formula & symmetry & functional & remark & ΔE relative to the P-6 configuration [meV per atom] \\
\hline
RuSeTeTi6 & P-62m & MS-B86bl & doubtful: it includes the strain energy of another functional's geometry & 2.178 \\